Calculated properties

Ag2CuF5 in #55 / r²SCAN / density: 6.34 g/cm³
glassy Hf20.5Nb11O68.5 / r2SCAN+rVV10 (remark: a learned potential made the glass) / density: 7.698 g/cm³ / Young's modulus: 130.767 GPa / mean coordination of the cations: 6.312 / mean bond length: 2.068 Å / formation energy: -3.402 eV/atom